Computed values

| crystal | symmetry | method | volume of the conventional unit cell [Å³] | number of atoms in the cell |
|---|---|---|---|---|
| strontium orthogermanate | P-3m1, #164 | r²SCAN | 240.5 | 14 |